{"formula": "K2CaIBr3", "sg": "Cm", "xc": "r²SCAN", "static dielectric constant κ": 7}
{"formula": "SrNiTeO6", "sg": "P312", "xc": "r²SCAN+U", "static dielectric constant κ": 10}